{"formula": "arsenic-selenium glass (5 at.% As and 95 at.% Se)", "xc": "r²SCAN+rVV10", "remark": "a learned potential made the glass", "dens. [g cm⁻³]": 4.21}
{"formula": "VGaAl2", "sg": "I-4m2", "xc": "r²SCAN+rVV10", "mass per unit volume [g cm⁻³]": 5.11, "energy relative to competing phases [meV atom⁻¹]": 8, "cohesive energy (E_coh) [eV per atom]": 4.17, "density of states at the Fermi level [per eV per atom]": 0.17}
{"formula": "NbRhP", "sg": "Pnma", "xc": "r²SCAN+rVV10", "mass per unit volume [g cm⁻³]": 8.91, "energy relative to competing phases [meV atom⁻¹]": -68, "cohesive energy (E_coh) [eV per atom]": 6.37, "density of states at the Fermi level [per eV per atom]": 0.59}
{"formula": "Na2ScO6Cl", "sg": "R-3", "xc": "hybrid DFT (HSE06)", "mass per unit volume [g cm⁻³]": 3.715, "mean NN distance [Å]": 1.829, "unit cell dimension a [Å]": 5.210, "lattice parameter c [Å]": 12.69, "average of the 6 shortest interatomic distances from the Cl site [Å]": 1.642}
{"formula": "Sr2Zn3In4Ga", "sg": "P-4m2", "xc": "DFT (r2SCAN)", "mass per unit volume [g cm⁻³]": 6.23}
{"formula": "HfV2Co", "sg": "P4mm", "xc": "DFT (r2SCAN)", "mass per unit volume [g cm⁻³]": 9.63, "energy relative to competing phases [meV atom⁻¹]": 52, "cohesive energy (E_coh) [eV per atom]": 5.26, "density of states at the Fermi level [per eV per atom]": 0.93}
{"formula": "Ta7S2", "sg": "I4/mmm", "xc": "r²SCAN+rVV10", "mass per unit volume [g cm⁻³]": 14.20, "energy relative to competing phases [meV atom⁻¹]": 30, "cohesive energy (E_coh) [eV per atom]": 7.65, "density of states at the Fermi level [per eV per atom]": 0.56}
{"formula": "Y3Rh4Ge13", "sg": "Pm-3n", "xc": "DFT (r2SCAN)", "mass per unit volume [g cm⁻³]": 7.48}